DFT results

Formula	Symmetry	Method	Total magnetic moment [μB per formula unit]
Zr7Al2ZnN11	Pm, #6	r2SCAN	0.00